Simulation summary

1. Mg₄Al₃Os(HPO₄)₄(PO₄)₄·8H₂O in P1, no. 1: r²SCAN (remark: the magnetic order is undecided) total spin moment 1.00 μB/formula unit
2. W2CoAl5 in P4/mmm: AM05 (remark: another spin order may be lower) magnetic moment 1.60 μB/formula unit
3. B₂La₃N₃Ni₂ in I4/mmm, no. 139: r²SCAN magnetic moment per formula unit 0.00 μB
4. LaBSe3 in Pna21: PBE magnetic moment 0.00 μB per formula unit